First-principles data

Compound	Space group	System	Method	Remark	Result
intermetallic ScAuGa$_5$	P4/mmm	-	r2SCAN meta-GGA	-	interband ε2 (0.5 eV) 80; interband ε2 (0.75 eV) 56; interband ε2 (1 eV) 46; interband ε2 (1.25 eV) 33; interband ε2 (1.5 eV) 29; interband ε2 (2 eV) 27
C$_9$H$_{11}$N$_3$O$_2$	Cc	-	r2SCAN+rVV10	-	bulk modulus 12 GPa
amorphous silicon zirconium oxynitride (Si$_{0.83}$Zr$_{0.17}$O$_{0.348}$N$_{1.101}$)	-	-	r2SCAN+rVV10	a learned potential made the glass	density 3.418 g/cm³; Young's modulus 185.174 GPa; mean coordination of the cations 4.288; mean bond length 1.820 Å; formation energy -1.585 eV/atom
Sr$_3$BSbN$_2$	P2$_1$2$_1$2$_1$	-	HSE06 hybrid DFT	-	calculated band gap 1.23 eV
NaBaY(BO3)2	R-3	-	r2SCAN meta-GGA	-	electrons per atom (filled shells, O 2p) 5.0; band centre from the valence band top (filled shells, O 2p) -2.44 eV
Fm-3m TiN(100) on Pnma SrSnO3(010)	-	-	r2SCAN+rVV10 with HSE06 band edges	this method failed a lab check: a barrier's change between two metals on one substrate	electron barrier -0.57 eV; hole barrier 4.15 eV
intermetallic Ca$_2$MgAu$_3$Al$_4$	C222	substitutional In on the Al site (site 1 of 3), 1 in 12	r2SCAN meta-GGA	-	substitution energy 0.45 eV
ordered Cd$_{0.75}$Mg$_{0.25}$S$_{0.25}$Te$_{0.75}$	R3m	-	r2SCAN meta-GGA	doubtful	lattice thermal conductivity along the c axis at 300 K 3.529 W/(m K)
tantalum(IV) chloride (TaCl$_4$)	C2/m	-	r2SCAN + SOC	The undoped crystal's own electrons and holes change the coefficient by 10 μV/K or more up to 10¹⁹ per cm³ at 900 K, and the second set's often at heavier doping and lower temperature too. Those values, of which some even have their sign reversed, hang on the gap, and on giving electrons and holes the same relaxation time. r2SCAN usually makes a gap too narrow. HSE06 gives these bands a gap of 2.09 eV; The holes are so heavy that they may hop rather than move in bands, which the calculation assumes	undoped carriers of each sign (900 K) 3.4e+17 per cm³
Ag8TiS6	Pmn21	-	r2SCAN shifted to the HSE06 gap	-	refractive index at long wavelengths 2.87; electronic permittivity 8.25; refractive index at 589 nm 3.48; birefringence at long wavelengths 0.043; birefringence at 589 nm 0.234; onset of direct absorption at 1 per μm 1.77 eV
Cs2UO2Br4	P21/c	at 300 K	r2SCAN+rVV10	-	lattice thermal conductivity within one 100 nm grain (b) 0.26 W/(m K); lattice thermal conductivity within one 100 nm grain (c) 0.29 W/(m K)
hexagonal CaTa$_4$O$_{11}$(10$\bar{1}$2) with a rhombohedral CsICl$_2$(01$\bar{1}$2) overlayer	-	-	r2SCAN+rVV10 with HSE06 band edges	-	valence offset (film less substrate) 0.85 eV; conduction offset (film less substrate) -0.90 eV
amorphous O-Zr (33.3 at.% Zr, balance O)	-	substitutional Br on the O site, mean over sites	HSE06 hybrid DFT	this method failed its lab check; a learned potential made the glass	transition level above valence band (+1/0) 4.54 eV; transition level below conduction band (+1/0) 0.67 eV; transition level above valence band (0/-1) 4.49 eV; transition level below conduction band (0/-1) 0.72 eV
MoBe3	R-3m	-	r2SCAN meta-GGA	-	net magnetic moment 0.00 μB per atom
TiNb3S4Se4	P3m1	at 6 GPa	rVV10	-	volume 19.5 Å³ per atom
Sc3Co4Si4	Immm	-	r2SCAN meta-GGA	-	density 5.14 g/cm³